{"compound": "La3NiN", "space_group": "No. 63", "method": "DFT-r2SCAN", "volume of the unit cell [Å³]": 476.2, "number of formula units Z": 4}
{"compound": "TaNSe", "space_group": "No. 156", "method": "r2SCAN+rVV10", "unit cell volume (3 atoms) [Å³]": 52.95}
{"compound": "TiN", "method": "DFT-PBEsol", "unit cell volume (Z = 4) [Å³]": 74.42}
{"compound": "KCaHgCl5", "space_group": "No. 15", "method": "r2SCAN+rVV10", "conventional cell volume [Å³]": 949.8, "number of formula units Z": 4}